Computed values

lead sesquioxide in R-3 | r2SCAN | cell volume V (hexagonal axes, 30 atoms) 534.9 Å³
orthorhombic Al6Mn | MACE-MPA-0 (machine-learned potential) | cell volume V 419.9 Å³ | number of atoms in the cell 28 | volume per atom 14.99 Å³
Cu2PbZr in P63/mmc | MACE-MPA-0 (machine-learned potential) | cell volume V (Z = 2) 143.0 Å³ | volume per atom 17.88 Å³
Li3Ba3CaLuHfO9 in C2221 | r2SCAN | cell volume V 1009 Å³ | number of atoms in the cell 72
FeNi3Y4 in I4/mmm | HSE06 | cell volume V (Z = 4) 610.1 Å³
Mg2SeTe in R3m | r2SCAN | cell volume V (hexagonal axes) 358.6 Å³ | number of atoms in the cell 12
AuIn2 in Fm-3m | PBE | cell volume V (12 atoms) 299.3 Å³ | volume per atom 24.94 Å³
O6SnTi2 in P-31m | HSE06 | cell volume V (9 atoms) 96.03 Å³
KNa3N4Cl2 in Cm | PBEsol | cell volume V 365.2 Å³ | number of formula units Z 2
BiGa2Sn2 in P4/mbm | PET-OMAD-S (machine-learned potential) | cell volume V 244.4 Å³ | number of formula units Z 2
Ba4O9Pt3 in P1 | r2SCAN+rVV10 | cell volume V (48 atoms) 752.6 Å³ | volume per atom 15.68 Å³
BaCdO6Se2 in R-3 | r2SCAN+D3(BJ) | cell volume V (hexagonal axes, 30 atoms) 484.3 Å³